Fe2P2O7·2H2O [P2_1/c, No. 14] by HSE06 => largest magnitude of the magnetisation integrated over one Fe-centred atomic sphere 3.48 Bohr magnetons
silver niobium selenide (AgNb3Se6) [P6_3/mcm, No. 193] by HSE06 => largest magnitude of the magnetisation integrated over one Nb-centred atomic sphere 0.23 Bohr magnetons
iron hafnium fluoride (FeHfF6) [Immm, No. 71] by HSE06 => largest magnitude of the magnetisation integrated over one Fe-centred atomic sphere 3.51 Bohr magnetons
calcium tungsten fluoride (CaWF6) [R-3, No. 148] by HSE06 => largest magnitude of the magnetisation integrated over one W-centred atomic sphere 0.96 Bohr magnetons
CaMnGeO4 [Pnma] by HSE06 => largest magnitude of the magnetisation integrated over one Mn-centred atomic sphere 4.29 Bohr magnetons
calcium silver tungsten oxide (Ca2AgWO6) [P2_1/c, No. 14] by HSE06 => largest magnitude of the magnetisation integrated over one Ag-centred atomic sphere 0.48 Bohr magnetons, largest magnitude of the magnetisation integrated over one O-centred atomic sphere 0.12 Bohr magnetons
NiSe5 [Cmmm] by HSE06 => largest magnitude of the magnetisation integrated over one Ni-centred atomic sphere 1.20 Bohr magnetons
strontium chromium ruthenium oxide (Sr8Cr3RuO16) [I422, No. 97] by HSE06 => largest magnitude of the magnetisation integrated over one Cr-centred atomic sphere 2.30 Bohr magnetons, largest magnitude of the magnetisation integrated over one Ru-centred atomic sphere 1.52 Bohr magnetons, largest magnitude of the magnetisation integrated over one O-centred atomic sphere 0.13 Bohr magnetons
S2Ta3Te4 [P3m1, No. 156] by HSE06 => largest magnitude of the magnetisation integrated over one Ta-centred atomic sphere 0.41 Bohr magnetons
Na2NiRhF8 [Cmmm] by HSE06 => largest magnitude of the magnetisation integrated over one Ni-centred atomic sphere 1.73 Bohr magnetons, largest magnitude of the magnetisation integrated over one Rh-centred atomic sphere 0.61 Bohr magnetons
strontium silver manganese chloride (SrAg2MnCl6) [R-3, No. 148] by HSE06 => largest magnitude of the magnetisation integrated over one Mn-centred atomic sphere 4.51 Bohr magnetons
lead zinc cobalt oxide (Pb2ZnCoO6) [R3, No. 146] by HSE06 => largest magnitude of the magnetisation integrated over one Co-centred atomic sphere 2.60 Bohr magnetons